Simulation summary

At the DFT (r2SCAN) level, Sr$_5$Ir$_4$As$_4$Br$_2$F$_4$ [I4/mmm, no. 139] shows a conventional cell volume of 757.3 Å³ and a number of formula units Z of 2.
According to hybrid DFT (HSE06), TiSn$_2$ [I4/mcm, no. 140] has a conventional cell volume of 270.3 Å³ and a number of formula units Z of 4.
At the DFT (r2SCAN) level, Mg(NO$_3$)$_2$ [Pca2$_1$, no. 29] shows a conventional cell volume (72 atoms) of 836.6 Å³.
According to PET-MAD-S 1.6 (machine-learned potential), ZrMo$_2$N$_3$ [Cmc2$_1$, no. 36] has a conventional cell volume of 261.6 Å³ and a number of formula units Z of 4.
According to HSE06+D3, AgH$_4$MoNS$_4$ [I$\bar{4}$, no. 82] has a conventional cell volume (Z = 2) of 365.1 Å³.
According to DFT (r2SCAN), CuPtSc$_2$O$_6$ [C2/m, no. 12] has a conventional cell volume (20 atoms) of 224.8 Å³.
According to DFT (PBEsol), MgInCu$_3$Ag [R3m, no. 160] has a conventional cell volume (hexagonal axes, Z = 3) of 274.4 Å³.
According to DFT (LDA), Al$_3$BN$_2$As$_2$ [Cm, no. 8] has a conventional cell volume of 217.1 Å³ and a number of atoms in the cell of 16.
According to DFT (r2SCAN), CaGa$_2$H$_2$ [P$\bar{3}$m1, no. 164] has a conventional cell volume of 71.30 Å³, a number of formula units Z of 1 and a volume per atom of 14.26 Å³.
According to SevenNet-l3i5 (machine-learned potential), Na$_2$LiNb$_3$Rh$_3$In$_3$ [Imm2, no. 44] (remark: doubtful: it relaxed to a cell whose proportions differ from the given one's by over 8%) has a conventional cell volume of 414.2 Å³ and a number of atoms in the cell of 24.
According to DFT (PBEsol), Li$_2$PbSn [F$\bar{4}$3m, no. 216] has a conventional cell volume (16 atoms) of 377.0 Å³.
According to DFT (PBEsol), CaMgTe$_2$Se$_8$ [I$\bar{4}$, no. 82] has a conventional cell volume (24 atoms) of 615.8 Å³.
According to DFT (PBE), ideal beta-cristobalite GeO$_2$ [Fd$\bar{3}$m, no. 227] has a conventional cell volume of 505.6 Å³ and a number of formula units Z of 8.
According to DFT (PBEsol), YPtInAl$_4$ [P4/mmm, no. 123] has a conventional cell volume of 132.0 Å³ and a number of atoms in the cell of 7.
At the PET-OMAD-S (machine-learned potential) level, hcp Al shows a conventional cell volume of 32.57 Å³ and a number of atoms in the cell of 2.
According to DFT (PBEsol), ScAuTe$_2$ [R$\bar{3}$m, no. 166] has a conventional cell volume (hexagonal axes) of 303.2 Å³, a number of atoms in the cell of 12 and a volume per atom of 25.27 Å³.
At the hybrid DFT (HSE06) level, V$_3$Ti [Cmmm, no. 65] shows a conventional cell volume of 112.7 Å³ and a number of formula units Z of 2.
At the PET-OMat-S (machine-learned potential) level, NbPd2Al [P4/mmm] shows a conventional cell volume of 61.70 Å³ and a number of atoms in the cell of 4.
At the DFT (PBE) level, CrB-type SrSi [Cmcm] shows a conventional cell volume of 222.1 Å³ and a number of atoms in the cell of 8.
At the DFT (r2SCAN) level, La12InSi6 [Im-3] shows a conventional cell volume of 1181 Å³ and a number of atoms in the cell of 38.
According to rev-vdW-DF2, TiFeSe2F2 [Pm] has a conventional cell volume of 102.9 Å³, a number of atoms in the cell of 6 and a volume per atom of 17.15 Å³.
According to PBEsol+U, VO2 [P42nm] (remark: not the ground state; doubtful: the cell isn't fully relaxed) has a conventional cell volume (6 atoms) of 59.84 Å³.
At the DFT (PBEsol) level, Al$_2$B$_2$P$_3$N [Pm, no. 6] shows a conventional cell volume (Z = 1) of 108.1 Å³.
According to DFT (PBEsol), Pt$_3$Cu$_3$Al$_2$ [R$\bar{3}$m, no. 166] has a conventional cell volume (hexagonal axes) of 320.6 Å³ and a number of atoms in the cell of 24.